Simulation summary

Gd₃Ru₄Si₁₂ in Cmce, #64 by r²SCAN => volume of the unit cell (Z = 4) 1225 Å³
Cs2RbAgTe2 in Cmcm by r²SCAN => cell volume V (Z = 4) 1092 Å³
Mg6GaAl in P4/mmm by PET-OMAD-S (machine-learned potential) => volume of the conventional unit cell 162.0 Å³, number of atoms in the cell 8, volume per atom 20.26 Å³
Ca₃Hf₂O₇ in Ccce, #68 by r²SCAN => cell volume 646.1 Å³, number of formula units Z 4, volume per atom 13.46 Å³
Ba₃Al₃N₅ in P-1, #2 by r²SCAN => volume of the unit cell (22 atoms) 356.4 Å³
beta-SbO2 in C2/c by r²SCAN => unit cell volume (24 atoms) 309.1 Å³
BaLaGaO4 in P212121 by r²SCAN => unit-cell volume 430.1 Å³, number of atoms in the cell 28
tin disulfide in Ibam, #72 by rVV10 => cell volume V (12 atoms) 349.9 Å³
IrTeI in P-3 by r²SCAN+D4 => cell volume V (Z = 6) 494.6 Å³, volume per atom 27.48 Å³
Nb₂Mo₂AlC₃ in P6₃/mmc, #194 by r²SCAN => unit cell volume 199.5 Å³, number of atoms in the cell 16
Ga₂AlP₃ in Cm, #8 by GFN1-xTB (tight binding) => cell volume V 530.3 Å³, number of atoms in the cell 24
HfTeS in P3m1, #156 by r²SCAN+rVV10 => volume of the unit cell 79.65 Å³, number of formula units Z 1
GdAl₄ in Imma, #74 by r²SCAN => cell volume V (20 atoms) 380.4 Å³
CaAgSb in Pnma, #62 by HSE06 => unit cell volume 302.1 Å³, number of atoms in the cell 12
RhCuAl2 in P4/mmm by r²SCAN => unit cell volume 52.36 Å³, number of atoms in the cell 4
Pb4SSe3 in P4/mmm by r²SCAN => unit-cell volume (8 atoms) 230.5 Å³
TaB2 in R-3m by PBEsol => volume of the unit cell (hexagonal axes, Z = 3) 92.83 Å³
CoCu₂ in P2/m, #10 by PET-OMat-S (machine-learned potential) => conventional cell volume (Z = 2) 69.12 Å³
NaZnPbSb in F-43m by vdW-DF3-opt2 => cell volume V 427.9 Å³, number of formula units Z 4, volume per atom 26.74 Å³
TeSe3 in Fmmm by r²SCAN => unit cell volume (Z = 8) 807.4 Å³, volume per atom 25.23 Å³
NiAs-type vanadium monosulfide in P6₃/mmc, #194 by r²SCAN => cell volume 53.02 Å³, number of atoms in the cell 4
Gd₃Ni₃Al₂Ga in Amm2, #38 by PBEsol => cell volume 317.8 Å³, number of formula units Z 2
Pb₁₅TiO₁₇ in Pmm2, #25 by r²SCAN+rVV10 => conventional cell volume 615.4 Å³, number of formula units Z 1, volume per atom 18.65 Å³
columbite titanium dioxide by PET-OMAD-S (machine-learned potential) => unit cell volume (Z = 4) 121.5 Å³
CeY₂In₃ in P4/mmm, #123 by PBEsol => volume of the unit cell (6 atoms) 153.2 Å³, volume per atom 25.53 Å³
In₃GaSbP₃ in Amm2, #38 by MACE-MPA-0 (machine-learned potential) => unit-cell volume (16 atoms) 436.0 Å³, volume per atom 27.25 Å³
YMgAu₄Zn₂ in R-3m, #166 by r²SCAN => volume of the conventional unit cell (hexagonal axes) 439.9 Å³, number of atoms in the cell 24
Li₄SrSe₂I₂ in P4/mmm, #123 by MACE-MPA-0 (machine-learned potential) => cell volume V (Z = 1) 260.6 Å³
NaSr2AuO4 in P4/mmm by r²SCAN => volume of the unit cell 118.0 Å³, number of atoms in the cell 8
BaPtZnGa in R3m by r²SCAN => unit-cell volume (hexagonal axes) 293.8 Å³, number of formula units Z 3
gallium antimonide-I by PET-MAD-S 1.6 (machine-learned potential) => unit cell volume 231.3 Å³, number of formula units Z 4
KPtGe in P2₁3, #198 by r²SCAN => unit-cell volume (Z = 4) 307.7 Å³